Compound & Symmetry & System & Method & Remark & Result \\
\hline
tetragonal CaCo$_{2}$C$_{2}$ & I4/mmm & - & DFT-r2SCAN & - & mean ε2 over 800–2500 nm (interband only, no Drude term) 15 \\
NbIr & P4/mmm & - & DFT-r2SCAN & without LO-TO splitting & highest phonon wavenumber at q = 0 (without LO–TO splitting) 204 cm^-1 \\
AgRu2(P2O7)2 & P-1 & (010) surface, ending in half a plane of AgRu over O & DFT-r2SCAN & - & mean in-plane tensile surface stress -1.0 N/m \\
In4GaSn & C2/m & - & DFT-r2SCAN & - & interband imaginary permittivity ε″ at 0.5 eV 192; interband imaginary permittivity ε″ at 0.75 eV 102; interband imaginary permittivity ε″ at 1 eV 75; interband imaginary permittivity ε″ at 1.25 eV 58; interband imaginary permittivity ε″ at 1.5 eV 50; interband imaginary permittivity ε″ at 2 eV 27 \\
MgInVCl6 & C2 & - & r²SCAN+U+rVV10 & - & electron density-of-states effective mass 1.9 m0; conduction band effective density of states N$_{c}$ at 300 K 6.6e+19 cm^-3; gap to the next-higher conduction band in the same spin channel 1.43 eV; energy separation to the opposite-spin conduction band minimum 1.32 eV; hole mass 0.79 m0; m*$_{DOS}$,h 0.65 m0 \\
InGaZnO4 & P2/m & Li on Zn's site next to a vacancy of Zn, an ordered alloy & DFT-HSE06 & the host may rearrange around Li_Zn–v_Zn(0); the host may rearrange around v_Zn(+1); a lower state of v_Zn(+1) may be missing & binding energy of the complex ((Li$_\text{Zn}$–Vac$_\text{Zn}$)[0] formed from Li$_\text{Zn}$[−1] + Vac$_\text{Zn}$[+1], energy cost of separating the pair) 0.71 eV \\
CaAl2P2 & P63/mmc & - & r²SCAN + spin-orbit coupling & - & band gap E$_{g}$ including spin-orbit coupling (r2SCAN) 0.53 eV \\
C10H12ClNO & P-1 & - & r²SCAN+rVV10 & - & density 1.43 g/cm^3 \\
RhB & P63/mmc & - & DFT-r2SCAN & - & λ 0.16; percentage of the electron-phonon coupling constant λ from the three lowest branches 52 %; superconducting critical temperature T$_{c}$ 0.00 K; T$_{c}$^aniso 0.00 K; phonon-enhanced Sommerfeld coefficient 0.69 mJ/(K² mol of formula units); total density of states at E$_{F}$ (spin up + spin down) 0.13 per eV per atom \\
hexagonal Co$_{3}$Ni & P$\bar{6}$m2 & at a pressure of 8 GPa & WC & - & calculated band gap 0.0 eV \\
monoclinic CaAsI & P2$_{1}$/m & - & r²SCAN+rVV10 & - & EFG tensor eigenvalue V$_{zz}$ for Ca -0.49 ×10²¹ V/m²; modulus of the calcium nuclear quadrupole coupling e²Qq/h 0.483 MHz; highest pure quadrupole resonance frequency of calcium 0.102 MHz; EFG tensor eigenvalue V$_{zz}$ for As -35.8 ×10²¹ V/m²; asymmetry parameter of the electric field gradient at As 0.24 \\
cubic diamond (C) & - & Be$_\text{C}$-S$_\text{C}$ complex & DFT-r2SCAN & - & binding energy of the complex ((Be$_\text{C}$–S$_\text{C}$)[0] formed from Be$_\text{C}$[−2] + S$_\text{C}$[+2], energy cost of separating the pair) 5.97 eV; binding energy of the complex ((Be$_\text{C}$–S$_\text{C}$)[−1] formed from Be$_\text{C}$[−2] + S$_\text{C}$[+1], energy cost of separating the pair) 3.50 eV \\
monoclinic Fe$_{4}$OF$_{7}$ & Cm & - & r²SCAN+U & - & Fe 3d PDOS per atom integrated over occupied states 6.0; band center ε_3d − E$_{VBM}$ of occupied Fe states -4.18 eV; O 2p PDOS per atom integrated over occupied states 5.2; band center ε_2p − E$_{VBM}$ of occupied O states -3.47 eV; F 2p PDOS per atom integrated over occupied states 5.7; band center ε_2p − E$_{VBM}$ of occupied F states -5.67 eV \\
cubic BaF$_{2}$ & Fm$\bar{3}$m & O$_\text{F}$ & r²SCAN with HSE06 band edges & - & ZPL energy for hole capture by the -1 charge state 4.46 eV; relaxation energy E$_{rel}$ (hole capture, initial charge -1) 1.32 eV; ⟨ħω⟩ (h⁺ capture, initial q = -1) 28 meV; Huang–Rhys factor (lower bound) for hole capture in the -1 charge state 46.9; classical activation energy for non-radiative capture of a hole by the defect with charge -1 1.88 eV; peak emission energy E$_{em}$ for hole capture at charge -1 (if radiative) 3.14 eV \\
Li2CaPuO6 & R-3 & - & r²SCAN shifted to the HSE06 gap + spin-orbit coupling & - & n$_{o}$(589 nm) 3.20; refractive index along the c axis at 589 nm 2.31 \\
La3YBi5 & P63/mcm & - & r²SCAN+rVV10 & - & mean ε2 over 800–2500 nm (interband only, no Drude term) 16 \\